Simulation summary

Crystal & Space group & System & Theory & Energy of defect formation with the Fermi level at the gap centre [eV] \\
\hline
K8At5Br3 & R-3m & Ba_K center, 6c site at fractional coordinates (0, 0, 0.26), growth optimized for forming this defect & r2SCAN+rVV10 with HSE06 band edges & -1.36 \\